First-principles data

C7H18Br2N4OPdS (No. 2); r2SCAN+rVV10; mean N Bader volume: 12.3 Å³; mean H Bader volume: 5.5 Å³; mean Pd Bader volume: 20.0 Å³; mean C Bader volume: 9.1 Å³; mean O Bader volume: 17.0 Å³; mean S Bader volume: 16.5 Å³
Sr6Zn5Al (No. 65), (100) surface, d_slab = 8.1 Å; GGA-PBEsol; calculated band gap: 0.00 eV